Calculated properties

Crystal; Method; Remark; Diffuson thermal conductivity (Allen-Feldman) at 300 K [W/(m K)]; Heat diffusivity at 300 K [mm²/s]
a-Y27.9Al4.4Zr4Hf3.6O52.9N7.2; r²SCAN+rVV10; "a learned potential made the glass; this method failed its lab check; its conductivities tend to be low"; 0.885; 0.383
amorphous Ge17Ag5Se50S28; r²SCAN+rVV10; "a learned potential made the glass; this method failed its lab check; its conductivities tend to be low"; 0.144; 0.105
a-(La0.73Y0.18Al0.09)2O3; r²SCAN+rVV10; "a learned potential made the glass; this method failed its lab check; its conductivities tend to be low"; 0.742; 0.348